First-principles data

Compound; Symmetry; Theory; Remark; Result
C12H36AgBiI12N4; P-1, triclinic; r2SCAN+rVV10; -; "elastic constant C24 0.0 GPa; elastic constant C25 0.9 GPa; elastic constant C26 0.3 GPa; elastic constant C34 -1.5 GPa; elastic constant C35 0.2 GPa; elastic constant C36 -0.5 GPa"
SrPdCuZn2; Imm2, orthorhombic; r²SCAN; -; "elastic constant C11 97.3 GPa; elastic constant C12 40.0 GPa; elastic constant C13 69.5 GPa; elastic constant C22 97.0 GPa; elastic constant C23 66.6 GPa; elastic constant C33 94.7 GPa"
C8H9F2N3O4; P21; r2SCAN+rVV10; -; elastic constant C46 -2.5 GPa
AgRhTe4; P2/m; r2SCAN+rVV10; -; "elastic constant C44 22.8 GPa; elastic constant C55 26.2 GPa; elastic constant C66 29.4 GPa; elastic constant C15 -1.5 GPa; elastic constant C25 18.0 GPa; elastic constant C35 -1.8 GPa"
AgPd2F11; Ibam; r2SCAN+rVV10; elastically unstable; "elastic constant C11 85.6 GPa; elastic constant C12 19.0 GPa; elastic constant C13 34.0 GPa; elastic constant C22 25.3 GPa; elastic constant C23 3.7 GPa; elastic constant C33 53.3 GPa"
CsBiGeS4; P2_1/c, monoclinic; r2SCAN+rVV10; -; elastic constant C46 0.0 GPa
WGeAs; C2/m, monoclinic; r²SCAN; -; "elastic constant C44 143 GPa; elastic constant C55 116 GPa; elastic constant C66 105 GPa; elastic constant C15 6.1 GPa; elastic constant C25 25.2 GPa; elastic constant C35 -19.3 GPa"
Sc6Si2BiSe3; C2/m, monoclinic; r²SCAN; -; "elastic constant C44 65.3 GPa; elastic constant C55 43.2 GPa; elastic constant C66 41.9 GPa; elastic constant C15 7.8 GPa; elastic constant C25 -4.8 GPa; elastic constant C35 -6.0 GPa"
Rb2MgHgF6; Fm-3m, cubic; r²SCAN; -; "elastic constant C11 111 GPa; elastic constant C12 46.5 GPa; elastic constant C44 23.0 GPa"
cubic BaFeO3; Pm-3m, cubic; r2SCAN+U; -; "elastic constant C11 246 GPa; elastic constant C12 101 GPa; elastic constant C44 114 GPa"
Ca3Fe2Mo2O12; P1; r2SCAN+U; -; "elastic constant C44 87.3 GPa; elastic constant C55 77.7 GPa; elastic constant C66 75.3 GPa; elastic constant C14 2.9 GPa; elastic constant C15 -3.4 GPa; elastic constant C16 1.7 GPa"
La2Rh3IrSb4; P-4m2, tetragonal; r²SCAN; -; "elastic constant C11 173 GPa; elastic constant C12 82.1 GPa; elastic constant C13 111 GPa; elastic constant C33 181 GPa; elastic constant C44 45.9 GPa; elastic constant C66 29.6 GPa"
InSiP3; Pnma, orthorhombic; r²SCAN; -; "elastic constant C11 160 GPa; elastic constant C12 44.8 GPa; elastic constant C13 50.9 GPa; elastic constant C22 183 GPa; elastic constant C23 36.1 GPa; elastic constant C33 99.9 GPa"
Y2ScRh3; P4/mmm, tetragonal; r²SCAN; -; "elastic constant C11 183 GPa; elastic constant C12 86.7 GPa; elastic constant C13 106 GPa; elastic constant C33 174 GPa; elastic constant C44 41.6 GPa; elastic constant C66 39.7 GPa"
Ta3SiN4; Pm-3m, cubic; r²SCAN; -; "elastic constant C11 607 GPa; elastic constant C12 139 GPa; elastic constant C44 37.5 GPa"
CaY3Au2; Pmc2_1, orthorhombic; r²SCAN; -; "elastic constant C44 14.9 GPa; elastic constant C55 30.1 GPa; elastic constant C66 28.3 GPa"
Hf3Ag2; I4/mmm, tetragonal; r²SCAN; -; "elastic constant C11 167 GPa; elastic constant C12 92.4 GPa; elastic constant C13 105 GPa; elastic constant C33 137 GPa; elastic constant C44 79.9 GPa; elastic constant C66 69.3 GPa"
Y2NiZn3; Pmm2, orthorhombic; r²SCAN; -; "elastic constant C44 26.6 GPa; elastic constant C55 33.2 GPa; elastic constant C66 36.7 GPa"
Ca3Mg7Rh4; C2/m, monoclinic; r²SCAN; -; elastic constant C46 6.0 GPa
Sr2Co2Ge2C; C2/m, monoclinic; r²SCAN; -; elastic constant C46 9.5 GPa
CaPS4; P-1, triclinic; r2SCAN+rVV10; -; "elastic constant C44 18.6 GPa; elastic constant C55 9.4 GPa; elastic constant C66 8.5 GPa; elastic constant C14 0.7 GPa; elastic constant C15 -5.6 GPa; elastic constant C16 4.3 GPa"
Pb5Zr4TiO15 (PZT 80/20); Cm, monoclinic; r²SCAN; -; elastic constant C46 10.9 GPa
SrScF5; Immm, orthorhombic; r²SCAN; -; "elastic constant C44 7.1 GPa; elastic constant C55 7.2 GPa; elastic constant C66 36.5 GPa"
CaAlSiN3; P21; r²SCAN; -; "elastic constant C44 91.3 GPa; elastic constant C55 72.3 GPa; elastic constant C66 120 GPa; elastic constant C15 6.4 GPa; elastic constant C25 -4.3 GPa; elastic constant C35 1.1 GPa"
NaGaSi2O6; C2/c, monoclinic; r²SCAN; -; "elastic constant C44 82.7 GPa; elastic constant C55 60.3 GPa; elastic constant C66 72.0 GPa; elastic constant C15 23.5 GPa; elastic constant C25 15.3 GPa; elastic constant C35 4.3 GPa"
Ba5Fe4S11; Pmn21; r2SCAN+rVV10; -; "elastic constant C44 22.4 GPa; elastic constant C55 17.7 GPa; elastic constant C66 10.1 GPa"
Sc2RuPt; P4/mmm; r²SCAN; -; "elastic constant C11 250 GPa; elastic constant C12 112 GPa; elastic constant C13 107 GPa; elastic constant C33 264 GPa; elastic constant C44 69.9 GPa; elastic constant C66 90.7 GPa"
C14H14CdN6O3S2; C2/c, monoclinic; r2SCAN+rVV10; -; elastic constant C46 -5.3 GPa
cebaite-(Ce) (Ba3Ce2(CO3)5F2); -; r2SCAN+U; -; "elastic constant C44 36.0 GPa; elastic constant C55 26.2 GPa; elastic constant C66 32.3 GPa; elastic constant C15 1.1 GPa; elastic constant C25 9.5 GPa; elastic constant C35 2.0 GPa"
ZrCo2Al5; I4/mmm; r²SCAN; -; "elastic constant C11 255 GPa; elastic constant C12 60.8 GPa; elastic constant C13 84.9 GPa; elastic constant C33 220 GPa; elastic constant C44 110 GPa; elastic constant C66 121 GPa"
ScZr2AuN; P4/mmm, tetragonal; r²SCAN; -; "elastic constant C11 334 GPa; elastic constant C12 82.8 GPa; elastic constant C13 78.9 GPa; elastic constant C33 283 GPa; elastic constant C44 92.5 GPa; elastic constant C66 78.6 GPa"
MgHg2Te3; Cc; r2SCAN+rVV10 and r2SCAN; -; elastic constant C46 -5.4 GPa